Simulation summary

LiAgAl2Te3Se (space group Cm)
functional: LDA
remark: doubtful: it includes the strain energy of another functional's geometry
energy of mixing from LiAgAl2Se4 and LiAgAl2Te4 in the I-42m structure: 6.964 meV/atom